Compound & Symmetry & System & Theory & Remark & Result \\
\hline
Be$_{5}$Te$_{3}$Se$_{2}$ & I-4m2 & native Be interstitial (Be$_{i}$), in the growth that favours it most & r2SCAN with HSE06 band edges & further charges may be stable & formation energy with Fermi level at valence band top (charge +2) 0.94 eV; formation energy with Fermi level at valence band top (charge +1) 2.24 eV; formation energy with Fermi level at valence band top (charge 0) 4.31 eV \\
CaMg(AsO4)F & C2/c & F vacancy, in the growth that favours it most & r2SCAN with HSE06 band edges & - & formation energy with Fermi level at valence band top (charge +1) -2.47 eV; formation energy with Fermi level at valence band top (charge -1) 5.76 eV \\